Task: estimate the DFT (PBEsol) result for Hf4SnO10 [C2/m].
Answer: unit cell volume (30 atoms) 319.1 Å³

Task: estimate the DFT (PBEsol) result for AgAlS2 [P-4m2].
Answer: unit cell volume 82.65 Å³ and number of formula units Z 1

Task: estimate the r2SCAN meta-GGA result for Sr2AlS3 [Pc].
Answer: volume of the conventional unit cell (48 atoms) 1325 Å³

Task: estimate the rVV10 result for Nb2CSe2 [C2/m].
Answer: volume of the unit cell 179.3 Å³, number of formula units Z 2 and volume per atom 17.93 Å³